Ni2Mo3O8 in P63mc by optB88-vdW => cell volume 285.5 Å³, number of formula units Z 2
antiperovskite Ni₃CdN by DFT-r2SCAN => cell volume (5 atoms) 55.60 Å³, volume per atom 11.12 Å³
Zr₃TaN₄ in R3̄m by DFT-r2SCAN => cell volume (hexagonal axes) 279.6 Å³, number of formula units Z 3
thallium(I) orthovanadate in I4̄3m by r2SCAN+rVV10 => cell volume 296.6 Å³, number of atoms in the cell 16
MoNi₂Cu in Pmmn by DFT-r2SCAN => cell volume (Z = 20) 952.0 Å³
TiWNi₂Si₂ in P2₁/m by PET-OMat-S (machine-learned potential) => cell volume (Z = 2) 155.1 Å³, volume per atom 12.93 Å³
Ag₄Se in Cmcm by r2SCAN+rVV10 => cell volume (Z = 4) 358.8 Å³, volume per atom 17.94 Å³
Cs₂HfMo₃O₁₂ in C2/c by DFT-r2SCAN => cell volume 1413 Å³, number of formula units Z 4
Ga₃AsSb₂ in I4̄m2 by DFT-PBEsol => cell volume 318.0 Å³, number of atoms in the cell 12
Cs₂NaBiO₃ in R3m by HSEsol => cell volume (hexagonal axes, Z = 3) 585.7 Å³
alpha-yttrium sulfofluoride in P4/nmm by PET-OMAD-S+D3(BJ) (machine-learned potential) => cell volume (6 atoms) 92.01 Å³
bismuth(III) bromide in C2/m by r2SCAN+rVV10 => cell volume 564.3 Å³, number of atoms in the cell 16, volume per atom 35.27 Å³
NaAlH₂ in Pm by DFT-r2SCAN => cell volume 124.2 Å³, number of atoms in the cell 8, volume per atom 15.53 Å³
Mn₂GeCl₆ in C2/m by rVV10 => cell volume (Z = 2) 430.9 Å³
emplectite (CuBiS₂) by PBE+D3(BJ) => cell volume (Z = 4) 343.2 Å³
CuMnO₃ in Cm by DFT-r2SCAN => cell volume 367.6 Å³, number of atoms in the cell 40, volume per atom 9.190 Å³